According to r2SCAN, scheelite-type PrAsO₄ has a r2SCAN Boltzmann-transport lattice thermal conductivity κl along the best-conducting direction at 300 K of 9.10 W/(m·K).

According to r²SCAN+rVV10, YIn₇N₈ (No. 156) (temperature: 300, grain: 20) has a r2SCAN Boltzmann-transport lattice thermal conductivity κl along the best-conducting direction at 300 K of 54.91 W/(m·K), a κL (avg., isotopically pure, 300 K, r2SCAN-BTE) of 49.85 W/(m·K), a four-phonon (4ph) share of scattering among the phonons responsible for heat transport at 300 K from the Peierls–Boltzmann equation in r2SCAN of 6.0 %, a r2SCAN BTE mean free path Λ50 at 50% thermal conductivity accumulation at 300 K of 150.3 nm, a κL along a at 300 K (BTE, r2SCAN) of 46.54 W/(m·K) and a κL along b at 300 K (r2SCAN, phonon BTE) of 46.54 W/(m·K).

At the r2SCAN level, MgIn₂S₄ (No. 227) shows a r2SCAN Boltzmann-transport lattice thermal conductivity κl along the best-conducting direction at 300 K of 6.68 W/(m·K).

According to r²SCAN+rVV10, K₃SbSe₄ (No. 161) has a r2SCAN Boltzmann-transport lattice thermal conductivity κl along the best-conducting direction at 300 K of 0.35 W/(m·K).

At the r2SCAN level, HgCd₂ZnSb₄ (No. 7) (temperature: 300) shows a r2SCAN Boltzmann-transport lattice thermal conductivity κl along the best-conducting direction at 300 K of 0.75 W/(m·K), a κL (avg., isotopically pure, 300 K, r2SCAN-BTE) of 0.67 W/(m·K), a four-phonon (4ph) share of scattering among the phonons responsible for heat transport at 300 K from the Peierls–Boltzmann equation in r2SCAN of 16.1 %, a r2SCAN BTE mean free path Λ50 at 50% thermal conductivity accumulation at 300 K of 50.3 nm, a κL along a at 300 K (BTE, r2SCAN) of 0.69 W/(m·K) and a κL along b at 300 K (r2SCAN, phonon BTE) of 0.75 W/(m·K).

At the r2SCAN level, Be3CoS4 (I-42m) (temperature: 300) (remark: without scattering by spins) shows a r2SCAN Boltzmann-transport lattice thermal conductivity κl along the best-conducting direction at 300 K of 45.79 W/(m·K), a κL (avg., isotopically pure, 300 K, r2SCAN-BTE) of 42.75 W/(m·K), a κL along a at 300 K (BTE, r2SCAN) of 45.79 W/(m·K), a κL along b at 300 K (r2SCAN, phonon BTE) of 45.79 W/(m·K) and a κL along c at 300 K (r2SCAN-BTE) of 34.31 W/(m·K).

According to r2SCAN, tetragonal SiS2 (I-42d) (temperature: 300) has a r2SCAN Boltzmann-transport lattice thermal conductivity κl along the best-conducting direction at 300 K of 16.58 W/(m·K), a κL (avg., isotopically pure, 300 K, r2SCAN-BTE) of 14.77 W/(m·K), a four-phonon (4ph) share of scattering among the phonons responsible for heat transport at 300 K from the Peierls–Boltzmann equation in r2SCAN of 10.0 %, a r2SCAN BTE mean free path Λ50 at 50% thermal conductivity accumulation at 300 K of 46.2 nm, a κL along a at 300 K (BTE, r2SCAN) of 13.46 W/(m·K) and a κL along b at 300 K (r2SCAN, phonon BTE) of 13.46 W/(m·K).

According to r2SCAN, MgCo₂O₄ (No. 62) has a r2SCAN Boltzmann-transport lattice thermal conductivity κl along the best-conducting direction at 300 K of 26.25 W/(m·K) and a phonon thermal conductivity divided by linear expansion coefficient at 300 K from r2SCAN of 2.00 MW/m.

At the r2SCAN level, NaAsTeO₆ (No. 163) shows a r2SCAN Boltzmann-transport lattice thermal conductivity κl along the best-conducting direction at 300 K of 18.90 W/(m·K).

According to r²SCAN+rVV10, CsNaTe (No. 129) has a r2SCAN Boltzmann-transport lattice thermal conductivity κl along the best-conducting direction at 300 K of 1.50 W/(m·K).

According to r²SCAN+rVV10, HgZn2Se3 (Imm2) (temperature: 300) has a r2SCAN Boltzmann-transport lattice thermal conductivity κl along the best-conducting direction at 300 K of 2.71 W/(m·K), a κL (avg., isotopically pure, 300 K, r2SCAN-BTE) of 2.16 W/(m·K), a four-phonon (4ph) share of scattering among the phonons responsible for heat transport at 300 K from the Peierls–Boltzmann equation in r2SCAN of 29.9 %, a r2SCAN BTE mean free path Λ50 at 50% thermal conductivity accumulation at 300 K of 25.7 nm, a κL along a at 300 K (BTE, r2SCAN) of 2.71 W/(m·K) and a κL along c at 300 K (r2SCAN-BTE) of 2.03 W/(m·K).

At the r²SCAN+rVV10 level, Hg₂ZnSe₂S (No. 36) shows a r2SCAN Boltzmann-transport lattice thermal conductivity κl along the best-conducting direction at 300 K of 0.59 W/(m·K).

According to r2SCAN, α-Sm₂S₃ (No. 62) has a r2SCAN Boltzmann-transport lattice thermal conductivity κl along the best-conducting direction at 300 K of 4.03 W/(m·K).

At the r2SCAN level, YZrO₃ (No. 5) shows a r2SCAN Boltzmann-transport lattice thermal conductivity κl along the best-conducting direction at 300 K of 2.79 W/(m·K).

According to r2SCAN, K₂ThS₃ (No. 12) has a r2SCAN Boltzmann-transport lattice thermal conductivity κl along the best-conducting direction at 300 K of 2.34 W/(m·K).

According to r²SCAN+rVV10, Sc₂TeSe₂ (No. 71) has a r2SCAN Boltzmann-transport lattice thermal conductivity κl along the best-conducting direction at 300 K of 7.60 W/(m·K).

According to r²SCAN+D4, Sb₂AsSe₂ (No. 12) has a r2SCAN Boltzmann-transport lattice thermal conductivity κl along the best-conducting direction at 300 K of 3.51 W/(m·K).

According to r2SCAN, ScInTe₃ (No. 62) (temperature: 300, grain: 20) has a r2SCAN Boltzmann-transport lattice thermal conductivity κl along the best-conducting direction at 300 K of 3.43 W/(m·K), a κL (avg., isotopically pure, 300 K, r2SCAN-BTE) of 1.73 W/(m·K), a four-phonon (4ph) share of scattering among the phonons responsible for heat transport at 300 K from the Peierls–Boltzmann equation in r2SCAN of 11.5 %, a r2SCAN BTE mean free path Λ50 at 50% thermal conductivity accumulation at 300 K of 34.0 nm, a κL along a at 300 K (BTE, r2SCAN) of 0.80 W/(m·K) and a κL along b at 300 K (r2SCAN, phonon BTE) of 3.43 W/(m·K).

At the r²SCAN+rVV10 level, SiAsS (No. 2) shows a r2SCAN Boltzmann-transport lattice thermal conductivity κl along the best-conducting direction at 300 K of 19.41 W/(m·K).

According to r2SCAN, NiGeO₃ (No. 148) (temperature: 300) (remark: without scattering by spins) has a r2SCAN Boltzmann-transport lattice thermal conductivity κl along the best-conducting direction at 300 K of 18.33 W/(m·K), a κL (avg., isotopically pure, 300 K, r2SCAN-BTE) of 18.04 W/(m·K), a κL along a at 300 K (BTE, r2SCAN) of 18.33 W/(m·K), a κL along b at 300 K (r2SCAN, phonon BTE) of 18.33 W/(m·K) and a κL along c at 300 K (r2SCAN-BTE) of 16.19 W/(m·K).

According to r2SCAN, MgBeSn₂P₄ (No. 82) has a r2SCAN Boltzmann-transport lattice thermal conductivity κl along the best-conducting direction at 300 K of 20.93 W/(m·K), a κL (avg., isotopically pure, 300 K, r2SCAN-BTE) of 22.52 W/(m·K), a four-phonon (4ph) share of scattering among the phonons responsible for heat transport at 300 K from the Peierls–Boltzmann equation in r2SCAN of 6.1 %, a r2SCAN BTE mean free path Λ50 at 50% thermal conductivity accumulation at 300 K of 281.4 nm, a κL along a at 300 K (BTE, r2SCAN) of 20.93 W/(m·K) and a κL along b at 300 K (r2SCAN, phonon BTE) of 20.93 W/(m·K).

According to r2SCAN, ordered Cd₀.₂Zn₀.₈Te (No. 82) (temperature: 300) has a r2SCAN Boltzmann-transport lattice thermal conductivity κl along the best-conducting direction at 300 K of 8.30 W/(m·K), a κL (avg., isotopically pure, 300 K, r2SCAN-BTE) of 8.25 W/(m·K), a four-phonon (4ph) share of scattering among the phonons responsible for heat transport at 300 K from the Peierls–Boltzmann equation in r2SCAN of 16.3 %, a r2SCAN BTE mean free path Λ50 at 50% thermal conductivity accumulation at 300 K of 195.0 nm, a κL along a at 300 K (BTE, r2SCAN) of 8.30 W/(m·K) and a κL along b at 300 K (r2SCAN, phonon BTE) of 8.30 W/(m·K).

At the r2SCAN level, RbSb₂Se₄ (No. 2) shows a r2SCAN Boltzmann-transport lattice thermal conductivity κl along the best-conducting direction at 300 K of 0.68 W/(m·K).

At the r²SCAN+rVV10 level, AgAlSiTe₄ (No. 82) shows a r2SCAN Boltzmann-transport lattice thermal conductivity κl along the best-conducting direction at 300 K of 2.53 W/(m·K) and a gain in phonon thermal conductivity at 300 K on removing isotope scattering (r2SCAN with a dispersion correction) of 1.63 %.